{"formula": "YSc2Al2N5", "sg": "I4/mmm", "xc": "PET-OMat-S (machine-learned potential)", "unit cell volume (20 atoms) [Å³]": 226.2, "volume per atom [Å³]": 11.31}
{"formula": "Cu4InGa", "sg": "F-43m", "xc": "r²SCAN", "volume of the unit cell [Å³]": 331.9, "number of formula units Z": 4}
{"formula": "BaAu2", "sg": "P6/mmm", "xc": "PET-MAD-S 1.6 (machine-learned potential)", "unit-cell volume (Z = 1) [Å³]": 84.72}
{"formula": "LaZn5Ga2", "sg": "Immm", "xc": "r²SCAN", "volume of the unit cell [Å³]": 284.9, "number of formula units Z": 2}